Formula	Symmetry	Method	Result
ZrCuGa	No. 194	r²SCAN	Ga 4p PDOS per atom integrated over occupied states 2.4; band center ε_4p − E_F of occupied Ga states -3.35 eV
Ti2Ni2Ga	No. 127	r²SCAN	Ti 3d PDOS per atom integrated over occupied states 2.9; band center ε_3d − E_F of occupied Ti states -2.21 eV; Ni 3d PDOS per atom integrated over occupied states 8.8; band center ε_3d − E_F of occupied Ni states -2.56 eV; Ga 4s PDOS per atom integrated over occupied states 1.2; band center ε_4s − E_F of occupied Ga states -7.04 eV
SrMnCoAs2	No. 119	r²SCAN	Mn 3d PDOS per atom integrated over occupied states 5.6; band center ε_3d − E_F of occupied Mn states -2.97 eV; Co 3d PDOS per atom integrated over occupied states 7.7; band center ε_3d − E_F of occupied Co states -2.49 eV; As 4s PDOS per atom integrated over occupied states 1.7; band center ε_4s − E_F of occupied As states -11.31 eV
Y3Zr3CuTe2	No. 189	r²SCAN	Te 5s PDOS per atom integrated over occupied states 1.6; band center ε_5s − E_F of occupied Te states -12.68 eV; Te 5p PDOS per atom integrated over occupied states 4.4; band center ε_5p − E_F of occupied Te states -4.52 eV
Y4AgZn3	R-3m	r²SCAN	Y 4d PDOS per atom integrated over occupied states 2.4; band center ε_4d − E_F of occupied Y states -1.78 eV; Ag 4d PDOS per atom integrated over occupied states 9.7; band center ε_4d − E_F of occupied Ag states -5.29 eV; Zn 3d PDOS per atom integrated over occupied states 9.9; band center ε_3d − E_F of occupied Zn states -7.21 eV
Ag3ZnGa2	No. 59	r²SCAN	Ag 4d PDOS per atom integrated over occupied states 9.8; band center ε_4d − E_F of occupied Ag states -5.32 eV; Zn 3d PDOS per atom integrated over occupied states 10; band center ε_3d − E_F of occupied Zn states -7.74 eV; Ga 4s PDOS per atom integrated over occupied states 1.4; band center ε_4s − E_F of occupied Ga states -6.17 eV
BaYCuCoO5	No. 99	r2SCAN+U	Ba 5p PDOS per atom integrated over occupied states 5.9; centre of gravity of the occupied Ba 5p states with respect to the top of the valence band -11.42 eV; Y 4d PDOS per atom integrated over occupied states 1.2; centre of gravity of the occupied Y 4d states with respect to the top of the valence band -3.27 eV; Cu 3d PDOS per atom integrated over occupied states 9.2; centre of gravity of the occupied Cu 3d states with respect to the top of the valence band -3.77 eV
Al2SbO6	No. 136	r²SCAN	O 2p PDOS per atom integrated over occupied states 5.0; band center ε_2p − E_F of occupied O states -2.57 eV
ordered BaIn0.75Al0.25	No. 25	r²SCAN	Al 3p PDOS per atom integrated over occupied states 2.7; band center ε_3p − E_F of occupied Al states -1.32 eV
Ag3OF2	No. 12	r²SCAN	Ag 4d PDOS per atom integrated over occupied states 9.7; centre of gravity of the occupied Ag 4d states with respect to the top of the valence band -2.53 eV; O 2p PDOS per atom integrated over occupied states 5.0; centre of gravity of the occupied O 2p states with respect to the top of the valence band -3.53 eV; F 2p PDOS per atom integrated over occupied states 5.7; centre of gravity of the occupied F 2p states with respect to the top of the valence band -4.53 eV
Cu3MnTe2S2	No. 35	r²SCAN	Te 5p PDOS per atom integrated over occupied states 4.5; band center ε_5p − E_F of occupied Te states -2.78 eV; S 3p PDOS per atom integrated over occupied states 4.8; band center ε_3p − E_F of occupied S states -3.90 eV
C12H19Ga	No. 2	r2SCAN+rVV10	H 1s PDOS per atom integrated over occupied states 0.7; centre of gravity of the occupied H 1s states with respect to the top of the valence band -5.00 eV
CsZnUSe3	Cmcm	r2SCAN+rVV10	Cs 5p PDOS per atom integrated over occupied states 6.0; centre of gravity of the occupied Cs 5p states with respect to the top of the valence band -9.95 eV; Zn 3d PDOS per atom integrated over occupied states 10; centre of gravity of the occupied Zn 3d states with respect to the top of the valence band -8.48 eV; U 6d PDOS per atom integrated over occupied states 2.0; U 5f PDOS per atom integrated over occupied states 3.2
Ti6AuSb	No. 200	r²SCAN	Ti 3d PDOS per atom integrated over occupied states 3.0; band center ε_3d − E_F of occupied Ti states -1.29 eV; Au 5d PDOS per atom integrated over occupied states 9.4; band center ε_5d − E_F of occupied Au states -5.57 eV; Sb 5s PDOS per atom integrated over occupied states 1.5; band center ε_5s − E_F of occupied Sb states -10.81 eV
CoPdIn2	No. 123	r²SCAN	Co 3d PDOS per atom integrated over occupied states 7.9; band center ε_3d − E_F of occupied Co states -1.94 eV; Pd 4d PDOS per atom integrated over occupied states 9.4; band center ε_4d − E_F of occupied Pd states -3.42 eV; In 5s PDOS per atom integrated over occupied states 1.0; band center ε_5s − E_F of occupied In states -6.78 eV
Ba6La2Al4O15	No. 13	r²SCAN	Ba 5p PDOS per atom integrated over occupied states 5.9; centre of gravity of the occupied Ba 5p states with respect to the top of the valence band -10.62 eV; La 5d PDOS per atom integrated over occupied states 1.3; centre of gravity of the occupied La 5d states with respect to the top of the valence band -2.14 eV; La 4f PDOS per atom integrated over occupied states 0.3; centre of gravity of the occupied La 4f states with respect to the top of the valence band -1.16 eV